Simulation summary

r2SCAN+rVV10 run on ZnBa2AsP [Pmmn] finished: stiffness coefficient c11 = 90.4 GPa, stiffness coefficient c12 = 22.7 GPa, stiffness coefficient c13 = 19.8 GPa, stiffness coefficient c22 = 70.9 GPa, stiffness coefficient c23 = 28.2 GPa, stiffness coefficient c33 = 93.0 GPa
r2SCAN+rVV10 run on AlLiRb2As2 [Ibam] finished: stiffness coefficient c11 = 61.6 GPa, stiffness coefficient c12 = 16.7 GPa, stiffness coefficient c13 = 4.4 GPa, stiffness coefficient c22 = 39.7 GPa, stiffness coefficient c23 = 15.4 GPa, stiffness coefficient c33 = 71.1 GPa
r2SCAN run on Sr3PdIrO6 [C2/c] finished: stiffness coefficient c11 = 161 GPa, stiffness coefficient c12 = 84.5 GPa, stiffness coefficient c13 = 92.2 GPa, stiffness coefficient c22 = 159 GPa, stiffness coefficient c23 = 64.1 GPa, stiffness coefficient c33 = 199 GPa
r2SCAN run on CuK6Si2O8 [P-1] finished: stiffness coefficient c24 = 7.7 GPa, stiffness coefficient c25 = -3.3 GPa, stiffness coefficient c26 = -14.5 GPa, stiffness coefficient c34 = 7.8 GPa, stiffness coefficient c35 = -0.5 GPa, stiffness coefficient c36 = -0.7 GPa
r2SCAN and HSE06 run on lacunar spinel Mo4AlS8 [F-43m] finished: stiffness coefficient c11 = 159 GPa, stiffness coefficient c12 = 68.1 GPa, stiffness coefficient c44 = 59.1 GPa
r2SCAN run on Pd6MnZr [P4/mmm] finished: stiffness coefficient c11 = 217 GPa, stiffness coefficient c12 = 147 GPa, stiffness coefficient c13 = 146 GPa, stiffness coefficient c33 = 214 GPa, stiffness coefficient c44 = 95.6 GPa, stiffness coefficient c66 = 94.7 GPa
r2SCAN+rVV10 run on IrIn6Bi2 [Amm2] finished: stiffness coefficient c11 = 95.9 GPa, stiffness coefficient c12 = 43.7 GPa, stiffness coefficient c13 = 53.2 GPa, stiffness coefficient c22 = 90.5 GPa, stiffness coefficient c23 = 50.8 GPa, stiffness coefficient c33 = 95.8 GPa
r2SCAN run on Ga2Zn2Pd2Mg [R-3m] finished: stiffness coefficient c11 = 203 GPa, stiffness coefficient c12 = 116 GPa, stiffness coefficient c13 = 41.5 GPa, stiffness coefficient c33 = 156 GPa, stiffness coefficient c44 = 23.3 GPa, stiffness coefficient c14 = -0.1 GPa